Li4YNp3S8 in R-3m | r2SCAN | saturation magnetisation μ_0M_s 0.41 T
tetragonal ZrCoGe in #129 | r2SCAN | saturation magnetisation μ_0M_s 0.22 T | spin polarisation at the Fermi level 22 %
CeNi2Si2 in I4/mmm | r2SCAN | saturation magnetisation μ_0M_s 0.077 T | spin polarisation at the Fermi level 6 %
monoclinic Rb2NpO2Cl4 in #12 | r2SCAN+rVV10 | saturation magnetisation μ_0M_s 0.051 T
monoclinic Li2Sc2PaSe6 in #12 | r2SCAN | saturation magnetisation μ_0M_s 0.044 T
trigonal MnRh3Al2 in #164 | r2SCAN | saturation magnetisation μ_0M_s 0.66 T | spin polarisation at the Fermi level 16 %
orthorhombic Ti6Mn5Pt in #71 | r2SCAN | saturation magnetisation μ_0M_s 0.17 T | spin polarisation at the Fermi level -74 %
fresnoite-type Rb2V3O8 | r2SCAN+U | saturation magnetisation μ_0M_s 0.052 T
HfZr2Ir in I-42m | r2SCAN | saturation magnetisation μ_0M_s 0.039 T | spin polarisation at the Fermi level 6 %
tetragonal CrTiWO6 in #102 | r2SCAN+U | saturation magnetisation μ_0M_s 0.49 T
LiMnNpS4 in C2/c | r2SCAN | saturation magnetisation μ_0M_s 0.53 T
hexagonal La6CuTe2 in #189 | r2SCAN+rVV10 | saturation magnetisation μ_0M_s 0.022 T | spin polarisation at the Fermi level -14 %
monoclinic K2FePu3O12 in #12 | r2SCAN | saturation magnetisation μ_0M_s 0.38 T
monoclinic Fe3O2F4 in #12 | r2SCAN+U | saturation magnetisation μ_0M_s 0.11 T
MnRh2TeO8 in P2/m | r2SCAN+U | saturation magnetisation μ_0M_s 0.27 T | spin polarisation at the Fermi level 97 %
monoclinic Tl2PuO2Cl4 in #12 | r2SCAN+rVV10 | saturation magnetisation μ_0M_s 0.11 T
ScFe4Ga8 in I4/mmm | r2SCAN | saturation magnetisation μ_0M_s 0.51 T | spin polarisation at the Fermi level -35 %
rhombohedral AgPuF6 in #148 | r2SCAN | saturation magnetisation μ_0M_s 0.24 T
tetragonal Ni6GaAs in #123 | r2SCAN | saturation magnetisation μ_0M_s 0.052 T | spin polarisation at the Fermi level -45 %
Mo2CoPt8 in C2/m | r2SCAN | saturation magnetisation μ_0M_s 0.16 T | spin polarisation at the Fermi level -1 %
tetragonal Co5Zn4 in #139 | r2SCAN | saturation magnetisation μ_0M_s 0.86 T | spin polarisation at the Fermi level -46 %
monoclinic KCr5Te8 in #12 | r2SCAN+rVV10 | saturation magnetisation μ_0M_s 0.46 T | spin polarisation at the Fermi level 98 %
orthorhombic V3W2O12 in #60 | r2SCAN+U | saturation magnetisation μ_0M_s 0.13 T | spin polarisation at the Fermi level 100 %
tetragonal Sr5Ag2In in #140 | r2SCAN | saturation magnetisation μ_0M_s 0.012 T | spin polarisation at the Fermi level 15 %